Computed values

## Sr2CaMn2O7 (#63)
PBE+U results
volume of the unit cell: 588.0 Å³
number of atoms in the cell: 48